| crystal | space group | case | measured | functional | remark | result |
|---|---|---|---|---|---|---|
| orthorhombic CdZnLa2Si2 | Imm2 | 1/1 superlattice | - | PET-MAD-S 1.6 (machine-learned potential) | - | bulk elastic modulus 63 GPa |
| tetragonal Zn3Cu2Nb | P4/mmm | - | - | r2SCAN | - | mean atomic volume 13.6 Å³ per atom |
| YCuZn | C2/m | - | - | r2SCAN | - | mean atomic volume 18.5 Å³ per atom |
| tetragonal Mn4CrTi3 | P4/mmm | - | - | r2SCAN | - | mean atomic volume 13.8 Å³ per atom |
| monoclinic NiAu2(NH3)2(CN)4 | C2/c | - | - | r2SCAN+rVV10 | - | effective mass of electrons along the crystallographic c axis 0.20 mₑ; me* along b 0.89 mₑ; effective electron mass along a* 27 mₑ |
| Sr2InTiS5 | Cmc21 | - | - | r2SCAN | - | CBM effective mass 27.00 mₑ |
| beta-diarsenic tritelluride | - | +2.4% axial strain in the [0001] direction | unstrained As2Te3 (C2/m): band gap = 1.0 eV (298 K) | LDA | - | calculated band gap 0.22 eV |
| monoclinic Cs2As2OF10 | P21/m | - | - | r2SCAN | - | ⟨q_Bader⟩(Cs) 0.96 e; ⟨q_Bader⟩(As) 3.20 e; ⟨q_Bader⟩(O) -1.21 e; ⟨q_Bader⟩(F) -0.71 e |
| orthorhombic GaYLaSi | Amm2 | - | - | r2SCAN | - | ε2 at 0.5 eV excluding the intraband (Drude) term 27; ε2 at 0.75 eV excluding the intraband (Drude) term 17; ε2 at 1 eV excluding the intraband (Drude) term 17; ε2 at 1.25 eV excluding the intraband (Drude) term 18; ε2 at 1.5 eV excluding the intraband (Drude) term 15; ε2 at 2 eV excluding the intraband (Drude) term 17 |
| baddeleyite (zirconium(IV) oxide) | - | Ca at the Zr position next to Sc at the Zr position | - | HSE06 | - | metastable triple acceptor level (2-/3-) above Ev 1.31 eV; metastable triple acceptor level (2-/3-) below Ec 3.90 eV |
| KNdS2 | R-3m | Nd on K's site | - | HSE06 | further charges may be stable; 4f levels left out | double donor level (2+/+) above Ev 2.90 eV; double donor level (2+/+) below Ec 0.23 eV; donor level (+/0) above Ev 3.07 eV; donor level (+/0) below Ec 0.06 eV |
| skutterudite Rh2Ge3S3 | - | - | - | r2SCAN | - | basal-plane hole effective mass 0.32 mₑ; effective hole mass along the crystallographic c axis 0.29 mₑ |
| BeCuGaSe3 | Cm | - | - | PBEsol | - | mean atomic volume 19.9 Å³ per atom |
| C16H18O2 | P21/c | - | - | r2SCAN+rVV10 | - | shortest C–H bond length 1.08 Å; shortest C–O bond length 1.36 Å; C–C nearest-neighbor distance 1.39 Å |
| WAgNi4 | F-43m | - | - | optB88-vdW | - | N(E) within ~0.2 eV of EF 1.038 states/eV per atom |
| tetragonal SnCa2SrO | P4/mmm | - | - | r2SCAN | - | bulk elastic modulus 56 GPa |